Simulation summary

GGA-PBE gives Ir3Pa [No. 221] a conventional cell volume of 68.08 Å³ and a number of formula units Z of 1.

r2SCAN+D3(BJ) predicts that CrB-type niobium monoboride has a conventional cell volume of 90.17 Å³, a number of atoms in the cell of 8 and a volume per atom of 11.27 Å³.

r2SCAN+D3(BJ) gives C4F6 [No. 166] a conventional cell volume (hexagonal axes, 30 atoms) of 408.8 Å³ and a volume per atom of 13.63 Å³.

r2SCAN meta-GGA predicts that Ce3Rh2Ge2 [Pbcm] has a conventional cell volume of 613.8 Å³ and a number of formula units Z of 4.

GGA-PBE predicts that Ni2CoSi6 [No. 164] has a conventional cell volume (9 atoms) of 118.6 Å³ and a volume per atom of 13.18 Å³.

r2SCAN meta-GGA gives Mg16Co15PdGe16 [I-42m] a conventional cell volume (96 atoms) of 1479 Å³ and a volume per atom of 15.41 Å³.

r2SCAN meta-GGA gives Hf3Pd12Zn [P4/mmm] a conventional cell volume of 248.0 Å³ and a number of atoms in the cell of 16.

r2SCAN meta-GGA gives GaIr5Sc2B2 [No. 127] a conventional cell volume of 266.4 Å³ and a number of formula units Z of 2.

r2SCAN+U predicts that ordered PbZr0.2Ti0.8O3 [No. 35] has a conventional cell volume of 669.0 Å³ and a number of atoms in the cell of 50.

r2SCAN+rVV10 gives RuSnSi2As5 [Pbca] a conventional cell volume of 1493 Å³ and a number of formula units Z of 8.

r2SCAN meta-GGA gives Zr4Cu3P8 [P-4m2] a conventional cell volume of 235.5 Å³ and a number of formula units Z of 1.

r2SCAN meta-GGA gives Rh7Mg4As6 [No. 229] a conventional cell volume of 528.4 Å³ and a number of atoms in the cell of 34.